Simulation summary

Q: What does PBE-D3 give for dimethylgermanium bis(dimethylamide) (150 °C)?
A: The saddle energy on oxide is -0.19 eV, the reaction energy on oxide is -0.56 eV and the log10 of the selectivity for oxide is 10.7.